First-principles data

Q: What does PET-OMAD-S (machine-learned potential) give for SrSO4 (No. 141)?
A: The conventional cell volume is 333.7 Å³ and the number of atoms in the cell is 24.

Task: estimate the HSE03 result for WTiZrSi2 (No. 65).
Answer: cell volume 315.8 Å³ and number of formula units Z 4